Calculated properties

Compound; Space group; System; Functional; Electronic heat capacity coefficient [mJ/(mol K²)]
Mo4Au3O12; Im-3; -; PBEsol+DMFT; 18.64
ZrTi2TaN; P4/mmm; -; PBEsol+DMFT; 8.835
V3AlN2; P6_3/mmc; -; PBEsol+DMFT; 20.202
CoNi; P-3m1; (10-11)-oriented surface, film thickness 4.1 Å; PBEsol+DMFT; 43.38
NbTa2C2; R-3m; -; PBEsol+DMFT; 3.600
TiVMo2N4; P-6m2; (11-20) surface, 4.2 Å film; PBEsol+DMFT; 16.872
ZrNbGe2Sb2; P4mm; -2% (001) biaxial strain; PBEsol+DMFT; 3.684
Fe3B; I-42m; -1.5% (001) biaxial strain; PBEsol+DMFT; 37.840